Calculations on B2 ZrCo (Pm-3m) with PBEsol+DMFT (remark: not the ground state) yield a Sommerfeld coefficient of 9.706 mJ/(mol K²).

Calculations on Sr5AuIn4 (P4/mmm) with r2SCAN meta-GGA yield a formation energy relative to the convex hull of 43 meV/atom, a cohesive energy of the solid of 2.77 eV per atom, a N(EF) of 0.56 per eV per atom, an unrenormalised electronic heat capacity coefficient of 13.3 mJ/(mol K²), a ρ of 5.65 g/cm^3 and a ΔHf (incl. SOC) of -0.574 eV per atom.

With r2SCAN meta-GGA, we obtain for C1 Ti3 Zn1 (C2/m) a formation energy relative to the convex hull of 42 meV/atom, a cohesive energy of the solid of 5.16 eV per atom, a N(EF) of 0.52 per eV per atom, an unrenormalised electronic heat capacity coefficient of 6.15 mJ/(mol K²) and a ρ of 5.22 g/cm^3.

With r²SCAN+rVV10, we obtain for glassy InTe (atomic ratio In:Te = 19:81) (remark: a learned potential made the glass) a lattice vibrational entropy at room temperature of 6.10 k_B per atom and a phonon zero-point energy of 16.9 meV/atom.

Calculations on Sc3TiGa4 (Pmma) with r2SCAN meta-GGA yield a formation energy relative to the convex hull of 71 meV/atom, a cohesive energy of the solid of 4.09 eV per atom, a N(EF) of 0.39 per eV per atom, an unrenormalised electronic heat capacity coefficient of 7.28 mJ/(mol K²) and a ρ of 5.36 g/cm^3.

With PBEsol+DMFT, we obtain for Co2 Pd1 Sc3 (P4/mmm) a Sommerfeld coefficient of 17.772 mJ/(mol K²).

With r2SCAN meta-GGA, we obtain for Pd1 Pt1 Zr2 (Pmn2_1) a cohesive energy of the solid of 6.23 eV per atom, a N(EF) of 0.66 per eV per atom, an unrenormalised electronic heat capacity coefficient of 6.24 mJ/(mol K²), a ρ of 10.55 g/cm^3 and a ΔHf (incl. SOC) of -0.943 eV per atom.

With r2SCAN meta-GGA, we obtain for Zr5Au3 (P63/mcm) a formation energy relative to the convex hull of 27 meV/atom, a cohesive energy of the solid of 5.30 eV per atom, a N(EF) of 0.85 per eV per atom, an unrenormalised electronic heat capacity coefficient of 16.00 mJ/(mol K²), a ρ of 10.44 g/cm^3 and a ΔHf (incl. SOC) of -0.509 eV per atom.

Calculations on Al2 Ga1 Zr2 (Fdd2) with r2SCAN meta-GGA yield a formation energy relative to the convex hull of 46 meV/atom, a cohesive energy of the solid of 4.89 eV per atom, a N(EF) of 0.43 per eV per atom, an unrenormalised electronic heat capacity coefficient of 5.00 mJ/(mol K²) and a ρ of 5.53 g/cm^3.

With r²SCAN, quasi-harmonic to first order, at constant pressure, with the electrons' part, if any, we obtain for Al6 Ca3 Li1 O12 (R3m) a CP (r²SCAN, T = 300 K) of 381 J/(mol K).

Calculations on Co4 Ni1 Sc5 (P4/mmm) (uniaxially strained by +2.4% along [100]) with PBEsol+DMFT yield a Sommerfeld coefficient of 25.89 mJ/(mol K²).

Calculations on ordered In0.2Al0.8Sb (I-4) with r2SCAN meta-GGA yield a wavenumber of the lowest-lying optical phonon at the Brillouin zone centre (negative if imaginary) of 69.14 1/cm, a mean linear thermal expansivity at room temperature of 4.707 ppm/K, an average Grüneisen parameter at room temperature of 0.602, a Cp at room temperature of 46.14 J/(mol K) and an entropy at 298.15 K of 68.68 J/(mol K).

Calculations on Co1 Fe2 N1 Rh1 (P4/mmm) with r2SCAN meta-GGA yield a formation energy relative to the convex hull of 76 meV/atom, a cohesive energy of the solid of 4.97 eV per atom, a N(EF) of 0.54 per eV per atom, an unrenormalised electronic heat capacity coefficient of 6.40 mJ/(mol K²) and a ρ of 8.59 g/cm^3.

Calculations on HoHg3 (P63/mmc) with r2SCAN meta-GGA (remark: 4f levels left out) yield a formation energy relative to the convex hull of 0.0 meV/atom, a N(EF) of 0.44 per eV per atom, an unrenormalised electronic heat capacity coefficient of 4.16 mJ/(mol K²), a ρ of 13.85 g/cm^3 and a ΔHf (incl. SOC) of -0.438 eV per atom.

With r2SCAN meta-GGA, we obtain for Se3 Si1 Zr3 (I4_132) a formation energy relative to the convex hull of 29 meV/atom, a cohesive energy of the solid of 5.58 eV per atom, a N(EF) of 0.37 per eV per atom, an unrenormalised electronic heat capacity coefficient of 6.09 mJ/(mol K²) and a ρ of 5.70 g/cm^3.

With r2SCAN meta-GGA, we obtain for Cu1 In1 La2 (P4/mmm) a formation energy relative to the convex hull of 65 meV/atom, a cohesive energy of the solid of 3.90 eV per atom, a N(EF) of 0.80 per eV per atom, an unrenormalised electronic heat capacity coefficient of 7.60 mJ/(mol K²) and a ρ of 6.89 g/cm^3.

Calculations on Al1 As1 In1 P1 (P-4m2) with PET-OMAD-S (machine-learned potential) yield a wavenumber of the lowest-lying optical phonon at the Brillouin zone centre (negative if imaginary) of 54.16 1/cm, a mean linear thermal expansivity at room temperature of 3.443 ppm/K, an average Grüneisen parameter at room temperature of 0.449, a Cp at room temperature of 89.76 J/(mol K) and an entropy at 298.15 K of 121.60 J/(mol K).

With r2SCAN meta-GGA, we obtain for Fe3 Ti1 (Fm-3m) a formation energy relative to the convex hull of 47 meV/atom, a cohesive energy of the solid of 4.79 eV per atom, a N(EF) of 0.66 per eV per atom, an unrenormalised electronic heat capacity coefficient of 6.16 mJ/(mol K²) and a ρ of 7.19 g/cm^3.

With r2SCAN meta-GGA, we obtain for Au2 Ca3 Zn3 (Cmcm) a formation energy relative to the convex hull of 27 meV/atom, a cohesive energy of the solid of 2.74 eV per atom, a N(EF) of 0.56 per eV per atom, an unrenormalised electronic heat capacity coefficient of 10.48 mJ/(mol K²), a ρ of 6.57 g/cm^3 and a ΔHf (incl. SOC) of -0.566 eV per atom.

Calculations on Al1 Cr1 Ge1 (P3_212) with r2SCAN meta-GGA yield a formation energy relative to the convex hull of 116 meV/atom, a cohesive energy of the solid of 3.69 eV per atom, a N(EF) of 0.50 per eV per atom, an unrenormalised electronic heat capacity coefficient of 3.51 mJ/(mol K²) and a ρ of 5.71 g/cm^3.

Calculations on L21 VFe2Ga with DFT (PBEsol) yield a wavenumber of the lowest-lying optical phonon at the Brillouin zone centre (negative if imaginary) of 217.2 1/cm, a mean linear thermal expansivity at room temperature of 8.146 ppm/K, an average Grüneisen parameter at room temperature of 1.827, a Cp at room temperature of 91.08 J/(mol K) and an entropy at 298.15 K of 96.72 J/(mol K).

Calculations on Ti4Nb4Mo (I4/mmm) with r2SCAN meta-GGA yield a formation energy relative to the convex hull of 54 meV/atom, a cohesive energy of the solid of 5.55 eV per atom, a N(EF) of 1.43 per eV per atom, an unrenormalised electronic heat capacity coefficient of 30.42 mJ/(mol K²) and a ρ of 7.03 g/cm^3.

With r2SCAN meta-GGA, we obtain for Au2 Ca3 Sn4 (C2/m) a formation energy relative to the convex hull of 86 meV/atom, a cohesive energy of the solid of 3.54 eV per atom, a N(EF) of 0.39 per eV per atom, an unrenormalised electronic heat capacity coefficient of 8.19 mJ/(mol K²), a ρ of 7.18 g/cm^3 and a ΔHf (incl. SOC) of -0.639 eV per atom.

With PBEsol+DMFT, we obtain for HfV3S5Te3 (P3m1) a Sommerfeld coefficient of 65.21 mJ/(mol K²).